BaLaCu10 (Pmmm)
functional: r2SCAN
field gradient Vzz (Ba): 16.1 ×10²¹ V/m²
field gradient's asymmetry (Ba): 0.09
quadrupole coupling size (Ba): 91.8 MHz
highest NQR line (Ba): 46.0 MHz
field gradient Vzz (La): 12.9 ×10²¹ V/m²
field gradient's asymmetry (La): 0.08